{"compound": "C10H10F6O", "space_group": "P-1, no. 2", "method": "r²SCAN+rVV10", "effective mass of holes at an angle of 2° to [1−10] [m₀]": 6.8, "effective mass of holes at an angle of 17° to [110] [m₀]": 43}
{"compound": "C8H18Cd2Cl4N2O6", "space_group": "P2_1/c, no. 14", "method": "r²SCAN+rVV10", "hole effective mass along the c axis [m₀]": 0.60}
{"compound": "CsTlMn2Cl6", "space_group": "C2/c, no. 15", "method": "r²SCAN+U+rVV10", "hole eff. mass (16° from a) [m₀]": 3.4, "hole eff. mass (b direction) [m₀]": 9.2, "hole effective mass at 16° from the normal to the ab plane [m₀]": 11}
{"compound": "CaMg2MnSe4", "space_group": "I4/mmm", "method": "DFT (r2SCAN)", "mh* (ab plane) [m₀]": 2.7, "hole effective mass along the c axis [m₀]": 0.51}
{"compound": "Ag3SbSe2S2", "space_group": "C2, no. 5", "method": "r²SCAN+rVV10", "hole effective mass at 21° from the normal to the ab plane [m₀]": 0.21, "hole eff. mass (b direction) [m₀]": 0.80, "hole eff. mass (21° from a) [m₀]": 2.4}
{"compound": "CoAsP", "space_group": "P21", "method": "DFT (r2SCAN)", "effective mass of holes at an angle of 6° to [101] [m₀]": 0.37, "hole eff. mass (b direction) [m₀]": 0.83, "effective mass of holes at an angle of 5° to [10−1] [m₀]": 1.1}
{"compound": "AgHfVO5", "space_group": "C2/c, no. 15", "method": "DFT (r2SCAN)", "effective mass of holes at an angle of 10° to [101] [m₀]": 4.8, "hole eff. mass (b direction) [m₀]": 6.9, "effective mass of holes at an angle of 13° to [10−1] [m₀]": 7.8}
{"compound": "Mg2ZnF6", "space_group": "Pnnm, no. 58", "method": "DFT (r2SCAN)", "hole eff. mass (b direction) [m₀]": 5.4, "hole effective mass along [100] [m₀]": 15}
{"compound": "Rb2S2O3·H2O", "space_group": "C2/m", "method": "DFT (r2SCAN)", "hole eff. mass (b direction) [m₀]": 2.5, "hole effective mass along [100] [m₀]": 14, "out-of-plane hole effective mass (⊥ ab) [m₀]": 22}
{"compound": "Sr3GdRhO6", "space_group": "R-3c, no. 167", "method": "DFT (r2SCAN)", "mh* (ab plane) [m₀]": 4.2, "hole effective mass along the c axis [m₀]": 2.4}
{"compound": "FrZnVP6O18", "space_group": "P1, no. 1", "method": "r²SCAN+U", "hole eff. mass (5° from a) [m₀]": 9.1}
{"compound": "Ac2TeS2", "space_group": "P-3m1, no. 164", "method": "r²SCAN+rVV10", "mh* (ab plane) [m₀]": 1.0, "hole effective mass along the c axis [m₀]": 0.54}
{"compound": "Na7O2I3", "space_group": "I4/mmm, no. 139", "method": "DFT (r2SCAN)", "mh* (ab plane) [m₀]": 4.7, "hole effective mass along the c axis [m₀]": 34}
{"compound": "Li3CuAt4", "space_group": "I-42m, no. 121", "method": "r²SCAN+rVV10", "mh* (ab plane) [m₀]": 2.2, "hole effective mass along the c axis [m₀]": 2.5}
{"compound": "Tl3SBr", "space_group": "C2/m, no. 12", "method": "r²SCAN+rVV10", "hole effective mass at 4° from the normal to the ab plane [m₀]": 0.85, "hole mass transverse to that direction [m₀]": 0.35}
{"compound": "BAsO3", "space_group": "P-1, no. 2", "method": "r²SCAN+rVV10", "effective hole mass at 12 degrees from the direction perpendicular to the a–c plane [m₀]": 1.4, "valence-band hole effective mass at an angle of 15° to the reciprocal axis a* [m₀]": 1.6, "m* of holes at 12° from the c-axis [m₀]": 10}